DFT results

Q: What does G0W0@r2SCAN, with spin-orbit coupling where it matters, at 300 K give for GaPO4 in P21/c (start: r²SCAN, carriers: electrons)?
A: The n-type DOS effective mass md* at the G₀W₀ level is 0.53 m0.